Calculated properties

According to r2SCAN+rVV10 with HSE06 band edges, the HfTe2/monolayer h-BN junction has an electron barrier of 3.70 eV and a hole barrier of 1.921 eV.

At the HSE06 level, PdGeTe3 (C2/m) shows a calculated band gap of 0.66 eV.